Crystal & Space group & Theory & Bulk modulus K at T = 300 K [GPa] & Isobaric heat capacity at 300 K [J/(mol K)] & Heat capacity per unit mass at 300 K [kJ/(kg K)] & Electronic part of the specific heat [J/(mol K)] \\
\hline
Pt$_2$Zr$_4$N & Fd$\bar{3}$m & r2SCAN & 177 & 163.8 & 0.213 & 2.1 \\